{"formula": "Al1 Co3", "sg": "Fm-3m, no. 225", "xc": "G0W0 from PBEsol", "PBEsol+G0W0 quasiparticle lifetime of electrons 2 eV above the Fermi level [fs]": 2.7, "electron IMFP at 2 eV from PBEsol-based G0W0 [nm]": 2.7, "electron IMFP at 5 eV from PBEsol-based G0W0 [nm]": 1.0, "τ_h at 2 eV (G₀W₀, PBEsol starting point) [fs]": 2.4, "PBEsol+G₀W₀ inelastic mean free path (IMFP) of 2 eV holes [nm]": 0.3, "IMFP of majority-spin electrons relative to minority-spin electrons at 2 eV (single-shot GW, PBEsol orbitals)": 4.3}